[vdW-DF3-opt2] Sb3TeI4Cl3 (space group #156): magnetic moment = 0.00 μB per atom
[SOGGA11] Ni3Co7 (space group #12), at the lattice parameters of Ni3Cu7: magnetic moment = 1.34 μB per atom
[r²SCAN] Y2FeSi2 (space group #12): magnetic moment = 0.00 μB per atom
[r²SCAN] V12CrSi3 (space group #47): magnetic moment = 0.06 μB per atom
[r2SCAN+rVV10] PaOBr2 (space group #160): magnetic moment = 0.25 μB per atom
[r2SCAN+rVV10] Cu2BeSiTe4 (space group #121): magnetic moment = 0.00 μB per atom
[r²SCAN] Lu3Fe7Co2 (space group #166): magnetic moment = 1.53 μB per atom
[HSE06] MnPd2 (space group #71) (remark: not the ground state): magnetic moment = 1.62 μB per atom
[r²SCAN] Bi2MoO6 (space group #29): magnetic moment = 0.00 μB per atom
[HSE06] Co7Al (space group #225): magnetic moment = 1.42 μB per atom
[r2SCAN+U] YPu3O8 (space group #166): magnetic moment = 0.92 μB per atom
[r²SCAN] MgNiPd14 (space group #38): magnetic moment = 0.33 μB per atom